Simulation summary

crystal	space group	theory	remark	net magnetic moment [μB per formula unit]
Sn(SeO3)2	P21/c	r2SCAN+rVV10	-	0.00
InLiTe$_2$	#115	GGA-PBE	-	0.00
CdAg$_2$SiTe$_4$	#121	HSE06+D3	-	0.00
FeNi	#166	PW91	-	3.10
CdGa4Sb4Se	R3m	r2SCAN+rVV10	-	0.00
ZnSiAsP	#24	r2SCAN+rVV10	-	0.00
V13S24	C2/m	r²SCAN	-	17.00
K2Te	Fddd	r²SCAN	-	0.00
Ir$_5$La$_2$B$_4$	#69	r²SCAN	-	0.00
Y2MgH3	P4/nmm	r²SCAN	-	0.00
FeMn	#65	r²SCAN	other calculations of this phase find no net moment	6.53
CuSbTe2	P63mc	r²SCAN	-	0.00
HfCu$_2$Mg$_2$SiO$_8$	#12	GGA-PBEsol	another spin order may be lower	2.00
Be$_{11}$Cu$_6$Y$_2$	#166	GGA-PBE	-	0.00
Fe2Co3Cu3	P-4m2	revTPSS	another spin order may be lower	10.68
MoW	#227	MS2	-	0.00
BeCs$_6$Ge$_8$	#42	HSE	-	0.00
SnTh$_2$N$_2$	#139	r2SCAN+rVV10	-	0.2
Ag4Mg13In2GeTe20	I-4	r2SCAN+rVV10	-	0.00
Al$_7$GaN$_8$	#8	HSE	-	0.00
VTiHfS$_4$Te$_2$	#8	MS-PBEl	another spin order may be lower	2.01
Ga$_2$SrO$_4$	#14	HSE	-	0.00
Mn$_3$B	#63	r²SCAN	-	0.00
cubic Rh$_2$CuO$_4$	-	GGA-PBE	-	0.00